First-principles data

According to r2SCAN meta-GGA, the point defect H_i in ZnInSbTe (space group Pmn21) has an E_bind (single H interstitial) of -1.76 eV, a relaxation volume of one H interstitial of 23.5 Å^3 and a H-induced change in net cell magnetic moment (one atom added) of 0.00 μB.
At the DFT (PBEsol) level, the point defect H_i in CsCl-type cobalt aluminide shows an E_bind (single H interstitial) of -0.67 eV, a relaxation volume of one H interstitial of 3.5 Å^3 and a H-induced change in net cell magnetic moment (one atom added) of 0.00 μB.
According to DFT-LDA, the point defect H_i in intermetallic Zr5In12Sn3 (space group I4/m) has an E_bind (single H interstitial) of -0.44 eV, a relaxation volume of one H interstitial of 4.3 Å^3 and a H-induced change in net cell magnetic moment (one atom added) of 0.00 μB.
According to r2SCAN meta-GGA, interstitial H in BaPdAs2 (space group Cmcm) has an E_bind (single H interstitial) of -0.45 eV, a relaxation volume of one H interstitial of 10.0 Å^3 and a H-induced change in net cell magnetic moment (one atom added) of 0.00 μB.
According to r2SCAN meta-GGA, the point defect H_i in intermetallic Y4RhPd15 (space group P4/mmm) has an E_bind (single H interstitial) of 0.52 eV, a relaxation volume of one H interstitial of 1.8 Å^3 and a H-induced change in net cell magnetic moment (one atom added) of -0.40 μB.